At the r2SCAN meta-GGA level, La$_6$CuNi$_3$ intermetallic in Amm2, No. 38 shows a mean distance from Ni to its 8 nearest neighbours of 3.061 Å.